First-principles data

crystal & space group & system & method & remark & result \\
\hline
ThB2O5 & C2/c & holes & HSE06 with spin–orbit coupling & - & (S²σ/τ)_max at room temperature 26 ×10¹⁰ W/(m K² s); (S²σ/τ)_max at T = 600 K 45 ×10¹⁰ W/(m K² s) \\
Ba2Sr2Bi2S & I4/mmm & holes & r2SCAN with spin–orbit coupling & The undoped crystal's own electrons and holes change the coefficient by 10 μV/K or more up to 10¹⁸ per cm³ at 600 K and up to 10¹⁹ at 900 K, and the second set's often at heavier doping and lower temperature too. Those values hang on the gap, and on giving electrons and holes the same relaxation time. r2SCAN usually makes a gap too narrow & (S²σ/τ)_max at room temperature 6.4 ×10¹⁰ W/(m K² s); (S²σ/τ)_max at T = 600 K 13 ×10¹⁰ W/(m K² s); (S²σ/τ)_max at T = 900 K 18 ×10¹⁰ W/(m K² s) \\
AlSiSe & R-3m & holes & r2SCAN with spin–orbit coupling & - & (S²σ/τ)_max at room temperature 7.0 ×10¹⁰ W/(m K² s); (S²σ/τ)_max at T = 600 K 21 ×10¹⁰ W/(m K² s); (S²σ/τ)_max at T = 900 K 37 ×10¹⁰ W/(m K² s) \\
Ag2CdSiTeSe3 & Cm & electron transport & r2SCAN with spin–orbit coupling & The undoped crystal's own electrons and holes change the coefficient by 10 μV/K or more up to 10¹⁸ per cm³ at 900 K, and the second set's often at heavier doping and lower temperature too. Those values hang on the gap, and on giving electrons and holes the same relaxation time. r2SCAN usually makes a gap too narrow. HSE06 gives these bands a gap of 1.20 eV & (S²σ/τ)_max at room temperature 1.3 ×10¹⁰ W/(m K² s); (S²σ/τ)_max at T = 600 K 3.7 ×10¹⁰ W/(m K² s); (S²σ/τ)_max at T = 900 K 8.6 ×10¹⁰ W/(m K² s) \\
Mg2P2Se6 & R-3 & electron transport & HSE06 with spin–orbit coupling & - & (S²σ/τ)_max at room temperature 17 ×10¹⁰ W/(m K² s); (S²σ/τ)_max at T = 600 K 36 ×10¹⁰ W/(m K² s); (S²σ/τ)_max at T = 900 K 62 ×10¹⁰ W/(m K² s) \\
HfTiO4 & P21212 & electron transport & r2SCAN with spin–orbit coupling & The electrons are so heavy that they may hop rather than move in bands, which the calculation assumes & (S²σ/τ)_max at room temperature 12 ×10¹⁰ W/(m K² s); (S²σ/τ)_max at T = 600 K 21 ×10¹⁰ W/(m K² s); (S²σ/τ)_max at T = 900 K 24 ×10¹⁰ W/(m K² s) \\
TaSb2 & C2/m & electron transport & HSE06 with spin–orbit coupling & - & (S²σ/τ)_max at room temperature 6.7 ×10¹⁰ W/(m K² s); (S²σ/τ)_max at T = 600 K 19 ×10¹⁰ W/(m K² s); (S²σ/τ)_max at T = 900 K 27 ×10¹⁰ W/(m K² s) \\
Cs2NaAl3F12 & R-3m & electron transport & HSE06 with spin–orbit coupling & - & (S²σ/τ)_max at room temperature 2.9 ×10¹⁰ W/(m K² s); (S²σ/τ)_max at T = 600 K 8.2 ×10¹⁰ W/(m K² s); (S²σ/τ)_max at T = 900 K 15 ×10¹⁰ W/(m K² s) \\
marcasite-type FeSe2 & - & electron transport & r2SCAN with spin–orbit coupling & The undoped crystal's own electrons and holes change the coefficient by 10 μV/K or more up to 10¹⁸ per cm³ at 600 K and up to 10¹⁹ at 900 K, and the second set's often at heavier doping and lower temperature too. Those values hang on the gap, and on giving electrons and holes the same relaxation time. r2SCAN usually makes a gap too narrow & (S²σ/τ)_max at room temperature 22 ×10¹⁰ W/(m K² s); (S²σ/τ)_max at T = 600 K 74 ×10¹⁰ W/(m K² s); (S²σ/τ)_max at T = 900 K 110 ×10¹⁰ W/(m K² s) \\
tetragonal scheelite BiVO4 & I41/a & electron transport & r2SCAN with spin–orbit coupling & - & (S²σ/τ)_max at room temperature 21 ×10¹⁰ W/(m K² s); (S²σ/τ)_max at T = 600 K 34 ×10¹⁰ W/(m K² s); (S²σ/τ)_max at T = 900 K 40 ×10¹⁰ W/(m K² s) \\
Ag2O3 & Fdd2 & electron transport & HSE06 with spin–orbit coupling & - & (S²σ/τ)_max at room temperature 13 ×10¹⁰ W/(m K² s); (S²σ/τ)_max at T = 600 K 29 ×10¹⁰ W/(m K² s); (S²σ/τ)_max at T = 900 K 42 ×10¹⁰ W/(m K² s) \\
PtGeO4 & C2/m & holes & r2SCAN with spin–orbit coupling & - & (S²σ/τ)_max at room temperature 23 ×10¹⁰ W/(m K² s); (S²σ/τ)_max at T = 600 K 43 ×10¹⁰ W/(m K² s); (S²σ/τ)_max at T = 900 K 49 ×10¹⁰ W/(m K² s) \\
Ca2NI & P63/mmc & holes & r2SCAN with spin–orbit coupling & - & (S²σ/τ)_max at T = 600 K 19 ×10¹⁰ W/(m K² s); (S²σ/τ)_max at T = 900 K 25 ×10¹⁰ W/(m K² s) \\
Ag2Ga2Te3Se & C2 & electrons & HSE06 with spin–orbit coupling & - & (S²σ/τ)_max at room temperature 1.2 ×10¹⁰ W/(m K² s); (S²σ/τ)_max at T = 600 K 3.8 ×10¹⁰ W/(m K² s); (S²σ/τ)_max at T = 900 K 11 ×10¹⁰ W/(m K² s) \\
Mg6Sn2Si & Immm & electron transport & HSE06 with spin–orbit coupling & - & (S²σ/τ)_max at room temperature 27 ×10¹⁰ W/(m K² s); (S²σ/τ)_max at T = 600 K 76 ×10¹⁰ W/(m K² s); (S²σ/τ)_max at T = 900 K 130 ×10¹⁰ W/(m K² s) \\
Ba2MgSbAs & Cmc21 & electron transport & HSE06 with spin–orbit coupling & - & peak thermoelectric power factor per relaxation time at room temperature for a thermopower magnitude of 100 μV/K or more 3.3 ×10¹⁰ W/(m K² s); peak thermoelectric power factor per relaxation time at 600 K for a thermopower magnitude of 100 μV/K or more 9.9 ×10¹⁰ W/(m K² s); peak thermoelectric power factor per relaxation time at 900 K for a thermopower magnitude of 100 μV/K or more 27 ×10¹⁰ W/(m K² s) \\
SrCd2Sb2 & P-3m1 & electron transport & HSE06 with spin–orbit coupling & - & peak thermoelectric power factor per relaxation time at room temperature for a thermopower magnitude of 100 μV/K or more 6.0 ×10¹⁰ W/(m K² s); peak thermoelectric power factor per relaxation time at 600 K for a thermopower magnitude of 100 μV/K or more 13 ×10¹⁰ W/(m K² s); peak thermoelectric power factor per relaxation time at 900 K for a thermopower magnitude of 100 μV/K or more 38 ×10¹⁰ W/(m K² s) \\
CdZn4Te5 & P3m1 & holes & HSE06 with spin–orbit coupling & - & (S²σ/τ)_max at room temperature 1.9 ×10¹⁰ W/(m K² s); (S²σ/τ)_max at T = 600 K 6.3 ×10¹⁰ W/(m K² s); (S²σ/τ)_max at T = 900 K 13 ×10¹⁰ W/(m K² s) \\
SrSn3Te4 & P4/mmm & electron transport & HSE06 with spin–orbit coupling & - & peak thermoelectric power factor per relaxation time at room temperature for a thermopower magnitude of 100 μV/K or more 2.4 ×10¹⁰ W/(m K² s) \\
SrV2O6 & P-31m & holes & HSE06 with spin–orbit coupling & - & (S²σ/τ)_max at room temperature 30 ×10¹⁰ W/(m K² s); (S²σ/τ)_max at T = 600 K 52 ×10¹⁰ W/(m K² s); (S²σ/τ)_max at T = 900 K 59 ×10¹⁰ W/(m K² s) \\
K2Ba3Cu2Sb2S10 & C2/m & holes & r2SCAN with spin–orbit coupling & The undoped crystal's own electrons and holes change the coefficient by 10 μV/K or more up to 10¹⁸ per cm³ at 900 K, and the second set's often at heavier doping and lower temperature too. Those values hang on the gap, and on giving electrons and holes the same relaxation time. r2SCAN usually makes a gap too narrow & (S²σ/τ)_max at room temperature 8.0 ×10¹⁰ W/(m K² s); (S²σ/τ)_max at T = 600 K 10 ×10¹⁰ W/(m K² s); (S²σ/τ)_max at T = 900 K 11 ×10¹⁰ W/(m K² s) \\
CaSn2Se3 & Immm & holes & HSE06 with spin–orbit coupling & - & peak thermoelectric power factor per relaxation time at room temperature for a thermopower magnitude of 100 μV/K or more 4.0 ×10¹⁰ W/(m K² s); peak thermoelectric power factor per relaxation time at 600 K for a thermopower magnitude of 100 μV/K or more 16 ×10¹⁰ W/(m K² s) \\
AgRhSe2 & R-3m & electron transport & HSE06 with spin–orbit coupling & - & peak thermoelectric power factor per relaxation time at 900 K for a thermopower magnitude of 100 μV/K or more 69 ×10¹⁰ W/(m K² s) \\
LuVO4 & Cmcm & holes & r2SCAN with spin–orbit coupling & - & (S²σ/τ)_max at room temperature 27 ×10¹⁰ W/(m K² s); (S²σ/τ)_max at T = 600 K 38 ×10¹⁰ W/(m K² s); (S²σ/τ)_max at T = 900 K 37 ×10¹⁰ W/(m K² s) \\
CuInSnS4 & Imma & holes & HSE06 with spin–orbit coupling & - & (S²σ/τ)_max at room temperature 42 ×10¹⁰ W/(m K² s); (S²σ/τ)_max at T = 600 K 61 ×10¹⁰ W/(m K² s); (S²σ/τ)_max at T = 900 K 69 ×10¹⁰ W/(m K² s) \\
monoclinic LiErO2 & - & holes & HSE & - & (S²σ/τ)_max at room temperature 54 ×10¹⁰ W/(m K² s); (S²σ/τ)_max at T = 600 K 71 ×10¹⁰ W/(m K² s); (S²σ/τ)_max at T = 900 K 73 ×10¹⁰ W/(m K² s) \\
Bi2O2(TeO3) & Aem2 & holes & r2SCAN with spin–orbit coupling & - & (S²σ/τ)_max at room temperature 5.1 ×10¹⁰ W/(m K² s); (S²σ/τ)_max at T = 600 K 7.6 ×10¹⁰ W/(m K² s); (S²σ/τ)_max at T = 900 K 8.3 ×10¹⁰ W/(m K² s) \\
BaCl2·H2O & Pnma & holes & r2SCAN with spin–orbit coupling & - & (S²σ/τ)_max at room temperature 5.7 ×10¹⁰ W/(m K² s); (S²σ/τ)_max at T = 600 K 11 ×10¹⁰ W/(m K² s); (S²σ/τ)_max at T = 900 K 13 ×10¹⁰ W/(m K² s) \\
BaHf(AsO4)2 & C2/m & electrons & r2SCAN with spin–orbit coupling & - & (S²σ/τ)_max at room temperature 10 ×10¹⁰ W/(m K² s); (S²σ/τ)_max at T = 600 K 22 ×10¹⁰ W/(m K² s); (S²σ/τ)_max at T = 900 K 32 ×10¹⁰ W/(m K² s) \\
Rb2Hg2PdCl8 & C2/m & electron transport & HSE06 with spin–orbit coupling & - & (S²σ/τ)_max at room temperature 14 ×10¹⁰ W/(m K² s); (S²σ/τ)_max at T = 600 K 18 ×10¹⁰ W/(m K² s); (S²σ/τ)_max at T = 900 K 20 ×10¹⁰ W/(m K² s) \\
PbTaF7 & P21/m & holes & HSE06 with spin–orbit coupling & - & (S²σ/τ)_max at room temperature 11 ×10¹⁰ W/(m K² s); (S²σ/τ)_max at T = 600 K 22 ×10¹⁰ W/(m K² s); (S²σ/τ)_max at T = 900 K 28 ×10¹⁰ W/(m K² s) \\
AgCuCdGeSe4 & I-4 & electrons & r2SCAN with spin–orbit coupling & The undoped crystal's own electrons and holes change the coefficient by 10 μV/K or more up to 10¹⁸ per cm³ at 600 K and up to 10¹⁹ at 900 K, and the second set's often at heavier doping and lower temperature too. Those values hang on the gap, and on giving electrons and holes the same relaxation time. r2SCAN usually makes a gap too narrow. HSE06 gives these bands a gap of 0.76 eV & peak thermoelectric power factor per relaxation time at 600 K for a thermopower magnitude of 100 μV/K or more 2.2 ×10¹⁰ W/(m K² s); peak thermoelectric power factor per relaxation time at 900 K for a thermopower magnitude of 100 μV/K or more 6.5 ×10¹⁰ W/(m K² s) \\